First-principles data

When Mn17Fe13O40 [P-1] is calculated with r²SCAN, with a core hole, the mean O 1s binding energy with a core hole is 529.59 eV and the range of the O 1s binding energies over the sites is 0.40 eV.